Simulation summary

* Hf2 Ti1 V1 (F4̄3m): MACE-MPA-0 (machine-learned potential) cell volume V 301.6 Å³, number of formula units Z 4, volume per atom 18.85 Å³
* Cr7 Te8 (C2/m): MACE-MPA-0 (machine-learned potential) unit-cell volume 723.4 Å³, number of atoms in the cell 30
* Ge1 Hf1 Ni1 (F4̄3m): MACE-MPA-0+D3(BJ) (machine-learned potential) cell volume V (12 atoms) 195.5 Å³, volume per atom 16.29 Å³
* PbGeSSe (Pmn21): PBE unit-cell volume 206.3 Å³, number of atoms in the cell 8
* As1 Ge1 Sb3 Si1 Zn2 (P1): r2SCAN unit cell volume 211.0 Å³, number of formula units Z 1, volume per atom 26.37 Å³
* Ag2 La1 Sn2 (I4/mmm): r2SCAN volume of the conventional unit cell (Z = 2) 246.7 Å³, volume per atom 24.67 Å³
* Cd4 S1 Se3 (P4̄3m): PBEsol volume of the unit cell 218.7 Å³, number of formula units Z 1, volume per atom 27.34 Å³
* Al1 Cd2 In3 O8 (R3̄m): PBEsol cell volume (hexagonal axes) 544.4 Å³, number of formula units Z 3
* In1 O2 Sb1 (R3̄m): HSE06 cell volume (hexagonal axes, Z = 3) 190.1 Å³
* bismuth indate (BiInO₃) (Cm): rev-vdW-DF2 cell volume (Z = 2) 160.9 Å³
* Mn2 Ni1 O6 V1 (P1): r2SCAN+rVV10 cell volume (Z = 1) 96.70 Å³, volume per atom 9.670 Å³
* Ba2SrCaP2O (Immm): PBEsol unit cell volume (14 atoms) 368.1 Å³
* Sr2CdTeO6 (P21/c): r2SCAN conventional cell volume 275.4 Å³, number of atoms in the cell 20, volume per atom 13.77 Å³
* Mo1 Pd4 (R3̄m): MEAM (force field) cell volume V (hexagonal axes) 223.2 Å³, number of formula units Z 3
* B1 In1 N1 P1 (P3m1): PBE unit-cell volume 56.48 Å³, number of atoms in the cell 4
* Au2 La3 Ni2 (P1̄): MACE-MPA-0 (machine-learned potential) conventional cell volume (Z = 1) 171.2 Å³
* As2 Ca1 Ni2 O8 (R3̄): r2SCAN+U volume of the unit cell (hexagonal axes) 448.9 Å³, number of formula units Z 3, volume per atom 11.51 Å³
* Al2 As3 Ga4 P3 (P3m1): r2SCAN+D3(BJ) volume of the unit cell (12 atoms) 257.1 Å³
* PrTiSbO6 (P312): r2SCAN unit-cell volume (9 atoms) 121.0 Å³, volume per atom 13.44 Å³
* titanium(III) oxybromide (TiOBr) (Pmmn): r2SCAN+U+rVV10 unit cell volume (Z = 2) 113.2 Å³
* B2 AlPt: PBE conventional cell volume (Z = 1) 29.47 Å³
* Pt6Al2B (Fm-3m): r2SCAN conventional cell volume (36 atoms) 518.1 Å³, volume per atom 14.39 Å³
* ZrNiAl (P-62m): LDA unit cell volume 136.4 Å³, number of formula units Z 3, volume per atom 15.16 Å³
* Cr5 Ta3 Ti1 V3 (Pm): r2SCAN volume of the unit cell 168.4 Å³, number of formula units Z 1